First-principles data

trigonal Mg2Ga2S2Se3 (P-3m1, trigonal), 2D form, layer count 1; rVV10; formation enthalpy: -1.0 eV/atom